{"compound": "W3TaRh2", "space_group": "Fmm2", "method": "r2SCAN", "formation energy [eV atom⁻¹]": 0.07}
{"compound": "Pt5GeSi3", "space_group": "Amm2", "method": "r2SCAN", "formation energy [eV atom⁻¹]": -0.31}
{"compound": "Nb6Mo", "space_group": "C2/m", "method": "PET-OMat-S (machine-learned potential)", "formation energy [eV atom⁻¹]": -0.03}
{"compound": "Y7Ta3O18", "space_group": "P-1", "method": "r2SCAN", "formation energy [eV atom⁻¹]": -3.65}
{"compound": "rock-salt KF", "method": "SCAN", "formation energy [eV atom⁻¹]": -2.96, "measured": "formation enthalpy -562.6 kJ/mol (298 K)"}
{"compound": "Li4Zn3", "space_group": "I4/mmm", "method": "HSE06", "remark": "doubtful: it includes the strain energy of another functional's geometry", "formation energy [eV atom⁻¹]": -0.10}
{"compound": "PbGe3", "space_group": "R-3m", "method": "r2SCAN+rVV10", "formation energy [eV atom⁻¹]": 0.18}
{"compound": "CsAgAlF6", "space_group": "C2", "method": "HSE06", "formation energy [eV atom⁻¹]": -2.62}
{"compound": "Tl2AmP4O12", "space_group": "I-4", "method": "r2SCAN", "formation energy [eV atom⁻¹]": -2.29}
{"compound": "YPd4CuGa2", "space_group": "P4/mmm", "method": "r2SCAN+SOC", "formation energy [eV atom⁻¹]": -0.60}
{"compound": "Ta2MnFe", "space_group": "P4/mmm", "method": "rVV10", "remark": "doubtful: it includes the strain energy of another functional's geometry", "formation energy [eV atom⁻¹]": -0.22}
{"compound": "BaNd2CoO5", "space_group": "Immm", "method": "r2SCAN+U", "formation energy [eV atom⁻¹]": -3.02}
{"compound": "ZrO2", "space_group": "C2/c", "system": "no spin", "method": "r2SCAN", "formation energy [eV atom⁻¹]": -3.53, "measured": "ZrO2 (phase not stated): formation enthalpy -1101.3 kJ/mol (298 K)"}
{"compound": "NiAs-type TiS", "method": "LDA", "formation energy [eV atom⁻¹]": -1.67, "measured": "formation enthalpy -282.1 kJ/mol (298.15 K)"}
{"compound": "KPd2Se3", "space_group": "P-3m1", "method": "r2SCAN+rVV10", "formation energy [eV atom⁻¹]": -0.67}
{"compound": "La6Sn2CO", "space_group": "Fm-3m", "method": "r2SCAN", "formation energy [eV atom⁻¹]": -1.18}
{"compound": "TiPtS3O", "space_group": "Cm", "method": "r2SCAN", "formation energy [eV atom⁻¹]": -0.98}
{"compound": "BeCaO2", "space_group": "I-42d", "method": "HSE06", "formation energy [eV atom⁻¹]": -2.78}
{"compound": "CaZn2(AsO4)2·4H2O", "space_group": "Pc", "method": "r2SCAN", "formation energy [eV atom⁻¹]": -1.47}
{"compound": "Ag3BiTe4", "space_group": "Pmn21", "method": "r2SCAN+rVV10", "formation energy [eV atom⁻¹]": 0.02}
{"compound": "MoB2S4", "space_group": "P-6", "method": "r2SCAN+rVV10", "formation energy [eV atom⁻¹]": -0.67}
{"compound": "SrPdAl2", "space_group": "Cmcm", "method": "r2SCAN", "formation energy [eV atom⁻¹]": -0.67}
{"compound": "CuAsBr", "space_group": "R-3m", "method": "r2SCAN+rVV10", "formation energy [eV atom⁻¹]": -0.26}
{"compound": "SrMn2PtTe6", "space_group": "P1", "method": "r2SCAN", "formation energy [eV atom⁻¹]": -0.71}